DFT results

Mn₄Nb₂O₉ (manganese niobium oxide) in P3̄c1, no. 165
functional: PBE+D3
remark: D3 may have made this false; in its own antiferromagnetic order
magnetic moment per atom: 0.00 μB/atom

Ca₂CuTa₃N₆ (calcium copper tantalum nitride) in R3̄m, no. 166
functional: r2SCAN+rVV10
magnetic moment per atom: 0.00 μB/atom